First-principles data

| Formula | Space group | System | Theory | Remark | Result |
|---|---|---|---|---|---|
| Ta2FeB2 | Immm, no. 71 | - | r²SCAN | - | bare Drude plasma energy 4.39 eV; smallest principal value of unscreened ħω_p 4.29 eV; lowest plasmon excitation energy 23.18 eV; αs (opaque sample) 45 %; T_lum (film thickness 10 nm) 26 %; energy width ΔE of the hyperbolic window 0.00 eV |
| ScMg4Pt15 | P4/mmm | - | r²SCAN | - | reflection dip wavelength λ_dip 620 nm; reflectivity at the dip 57 % |
| Ba2Zn4AlSi3 | P-4m2, no. 115 | - | r²SCAN | - | average Bader volume per Ba atom 24.8 Å³; average Bader volume per Zn atom 17.6 Å³; average Bader volume per Al atom 17.1 Å³; average Bader volume per Si atom 23.6 Å³ |
| CsMoF4 | P21/c, no. 14 | - | r²SCAN+U | - | Mo–F nearest-neighbor distance 2.03 angstrom; Cs–F nearest-neighbor distance 3.00 angstrom |
| Na3MnTi2Te6 | C2/m, no. 12 | - | r²SCAN+rVV10 | - | energy above hull (E_hull) 19 meV per atom; cohesive energy 3.55 eV/atom; mass density 5.08 g/cm3; formation energy E_f calculated with spin–orbit coupling (SOC) -0.895 eV/atom |
| MoNiPt2 | I4/mmm, no. 139 | - | r²SCAN | - | ρλ figure of merit along the worst transport axis 13.8 ×10⁻¹⁶ Ω m²; degree of transport spin polarisation 6 % |
| K2HoErTe4 | P2/m | - | HSE | 4f levels left out | theoretical minimum direct band gap 1.93 eV; theoretical band gap in the presence of spin-orbit coupling 1.62 eV; theoretical Eg^dir (with SOC) 1.62 eV |
| K2SnH6 | P-3m1, no. 164 | - | DFT-LDA | - | conduction-band effective mass 0.36 m₀ |
| La6Rh2IrPt | R3 | - | r²SCAN | - | ρλ figure of merit along the worst transport axis 28.8 ×10⁻¹⁶ Ω m² |
| MgCdCu3Ga | P63mc, no. 186 | - | MS0 | - | cell volume per atom 14.3 Å3/atom |
| Ba3InSe4Br | I4/mcm, no. 140 | vanadium-for-indium substitution | DD-RSH-CAM | - | (+1/0) donor level below the conduction band 3.03 eV; (0/-1) acceptor level above the valence band 2.34 eV |
| C20H28N2O10 | P-1 | - | r²SCAN+rVV10 shifted to the HSE06 gap | - | lowest photon energy with direct absorption coefficient α_dir ≥ 1 μm⁻¹ 4.58 eV; theoretical absorption edge offset above Eg 0.12 eV; lowest photon energy with direct absorption coefficient α_dir ≥ 10 μm⁻¹ 4.58 eV; linear absorption coefficient (direct transitions, 589 nm) 0.00 per μm; photovoltaic efficiency limit of a 0.5 μm film from direct optical transitions 0.0 % |
| Cs2CaEuBi2 | P-4m2 | - | r²SCAN+rVV10 | - | rms vibrational amplitude of cesium in the c direction at 298 K 0.164 angstrom; u_rms of Cs perpendicular to c at 298 K 0.201 angstrom; rms vibrational amplitude of calcium in the c direction at 298 K 0.152 angstrom; u_rms of Ca perpendicular to c at 298 K 0.128 angstrom; rms vibrational amplitude of europium in the c direction at 298 K 0.153 angstrom; u_rms of Eu perpendicular to c at 298 K 0.126 angstrom |
| Zr3PdPt2ZnAl2 | Amm2, no. 38 | - | r²SCAN | - | total DOS at the Fermi energy calculated with SOC 0.50 per eV per atom |
| SbSiTe3 | R-3, no. 148 | holes | r²SCAN + SOC | The undoped crystal's own electrons and holes change the coefficient by 10 μV/K or more up to 10¹⁸ per cm³ at 600 K and up to 10¹⁹ at 900 K, and the second set's often at heavier doping and lower temperature too. Those values hang on the gap, and on giving electrons and holes the same relaxation time. r2SCAN usually makes a gap too narrow. HSE06 gives these bands a gap of 0.66 eV | Seebeck coefficient α for a doping density of 1e+18/cm³ at 900 K 36 μV/K; Seebeck coefficient α for a doping density of 1e+19/cm³ at 900 K 372 μV/K; Seebeck coefficient α for a doping density of 1e+20/cm³ at 900 K 240 μV/K; Seebeck coefficient α for a doping density of 1e+21/cm³ at 900 K 84 μV/K |
| CdI3 | C2, no. 5 | - | r²SCAN+rVV10 | - | single-crystal elastic constant C46 -1.0 GPa |
| Hg4SSe3 | Pmm2 | P substituting for Se (site 1 of 2), 1 in 12 | r²SCAN | - | energy of substitution 1.26 eV |
| orthorhombic BeSiN2(010)/tetragonal SnO2(100), coincidence cell 2 | - | - | r²SCAN+rVV10 with HSE06 band edges | - | VBM of the film relative to the substrate 1.11 eV; CBM of the film relative to the substrate 4.76 eV |
| La2Mo2O7 | Pnnm, no. 58 | - | HSE | - | high-frequency dielectric constant 5.99; index of refraction 2.45; birefringence 0.360; reflectance R (hν < Eg) 0.176; αe 22.0 Å³ per formula unit |
| CaIn2TiO6 | R3, no. 146 | P = 6 GPa | DD-r²SCANH | - | theoretical bandgap energy 5.42 eV |
| AgGaP2S6 | C2, no. 5 | holes | HSE06 + SOC | - | Seebeck coefficient α for a doping density of 1e+18/cm³ at 900 K 744 μV/K; Seebeck coefficient α for a doping density of 1e+19/cm³ at 900 K 546 μV/K; Seebeck coefficient α for a doping density of 1e+20/cm³ at 900 K 349 μV/K; Seebeck coefficient α for a doping density of 1e+21/cm³ at 900 K 163 μV/K |
| Mn3OsIr8B4 | R3m, no. 160 | - | r²SCAN | - | formation energy from the elements -0.25 eV/atom |
| FeRuRh6 | P4/mmm, no. 123 | - | r²SCAN | - | 3d-projected local density of states at the Fermi level per eV per iron atom 0.48; 4d-projected local density of states at the Fermi level per eV per ruthenium atom 1.24; 4d-projected local density of states at the Fermi level per eV per rhodium atom 0.74 |
| a-In0.52Sn0.28Zn0.2Ox | - | - | r²SCAN with HSE06's shift | a learned potential made the glass | refractive index at a wavelength of 633 nm 2.096 |